Ca3Ir(CN)3 (P63/m)
functional: r2SCAN+SOC
remark: The undoped crystal's own electrons and holes change the coefficient by 10 μV/K or more up to 10¹⁸ per cm³ at 600 K and up to 10¹⁹ at 900 K, and the second set's often at heavier doping and lower temperature too. Those values, of which some even have their sign reversed, hang on the gap, and on giving electrons and holes the same relaxation time. r2SCAN usually makes a gap too narrow. HSE06 gives these bands a gap of 1.43 eV
a-axis Seebeck coefficient α_a (undoped, T = 600 K): -595 uV/K
a-axis Seebeck coefficient α_a (undoped, T = 900 K): -438 uV/K
intrinsic S_cc(600 K): -367 uV/K
intrinsic S_cc(900 K): -310 uV/K

CdSnSbP (I2₁2₁2₁, #24)
functional: HSE06+SOC
intrinsic Seebeck coefficient at 300 K: -344 uV/K
intrinsic Seebeck coefficient at 600 K: -188 uV/K
intrinsic Seebeck coefficient at 900 K: -132 uV/K